| formula | space group | method | U 6d PDOS at EF (states/eV/U atom) | U 5f PDOS at EF (states/eV/U atom) | Ru 4d PDOS at EF (states/eV/Ru atom) | Pt 5d PDOS at EF (states/eV/Pt atom) | Si 3p PDOS at EF (states/eV/Si atom) |
|---|---|---|---|---|---|---|---|
| Pt3RuU2Si4 | P-4m2, No. 115 | r2SCAN | 0.28 | 0.78 | 0.23 | 0.078 | 0.099 |